Calculated properties

HZO (P-4m2); PET-MAD-S 1.6 (machine-learned potential); volume of the conventional unit cell (6 atoms): 67.21 Å³
orthorhombic dicalcium silicide; HSE06+D3; cell volume V (Z = 4): 310.8 Å³; volume per atom: 25.90 Å³
SrPtGe (I41md); DFT-r2SCAN; volume of the conventional unit cell: 285.0 Å³; number of formula units Z: 4; volume per atom: 23.75 Å³
tungsten trisulfide (P4/ncc); DFT-PBEsol; volume of the unit cell: 385.0 Å³; number of atoms in the cell: 16